Computed values

r2SCAN predicts that cubic NbW2Mo (F-43m) has a reflectivity for light of wavelength 450 nm of 55 %, a reflectivity for light of wavelength 550 nm of 54 %, a reflectivity for light of wavelength 633 nm of 58 % and a reflectivity for light of wavelength 650 nm of 61 %.

WC gives tetragonal Ni12MgSi3 (P4/mmm) a net magnetization of 0.00 μ_B/atom.

r2SCAN gives monoclinic Ba7Pt5 (C2/m) a Ba 5p electron count per atom (filled states) of 6.0, a barium 5p band centre (filled states only, Fermi level at zero) of -13.89 eV, a Pt 5d electron count per atom (filled states) of 9.5 and a platinum 5d band centre (filled states only, Fermi level at zero) of -2.66 eV.

PBEsol predicts that tetragonal Cu2InAlS4 (I-4) has an E_form of -0.68 eV/atom.

r2SCAN gives orthorhombic Ti2VAu (Ama2) a highest spin moment in any atom-centred sphere of 1.62 μ_B and an E(best non-AM order) − E(best AM order) of -34 meV per magnetic atom.

r2SCAN+rVV10 gives a neutral Cd vacancy in Cd16S15 (I-43m) a change in net spin moment caused by a single vacancy of 0.00 μ_B.

MS1 predicts that B2Al2NAs2P (P1) has an E_form of -0.35 eV/atom.

r2SCAN predicts that Rh8AuB5 (C2/m) has a Rh 4d partial density of states at the Fermi level per eV per Rh atom of 0.62, an Au 5d partial density of states at the Fermi level per eV per Au atom of 0.15 and a B 2p partial density of states at the Fermi level per eV per B atom of 0.10.

r2SCAN+rVV10 predicts that O'-form phosphorus pentoxide (600 K) has a cubic anharmonic force as a percentage of the harmonic force at classical thermal displacements of 18, a four-phonon scattering as a percentage of all scattering of heat-carrying phonons of 22 and a percentage contribution of tunneling to thermal conductivity of 15.

r2SCAN gives ScRu2IrC (P4/mmm) a single-crystal elastic constant C11 of 508 GPa, a single-crystal elastic constant C12 of 126 GPa, a single-crystal elastic constant C13 of 137 GPa, a single-crystal elastic constant C33 of 559 GPa, a single-crystal elastic constant C44 of 138 GPa and a single-crystal elastic constant C66 of 136 GPa.

r2SCAN+rVV10 predicts that monoclinic Ba3Sn2Bi2 (C2/m) has a Bi 6s electron count per atom (filled states) of 1.8, a bismuth 6s band centre (filled states only, Fermi level at zero) of -10.73 eV, a Bi 6p electron count per atom (filled states) of 4.1 and a bismuth 6p band centre (filled states only, Fermi level at zero) of -2.15 eV.

r2SCAN+rVV10 predicts that tetragonal Ti2WIn (P4/mmm) has a V/N of 17.2 Å³ per atom.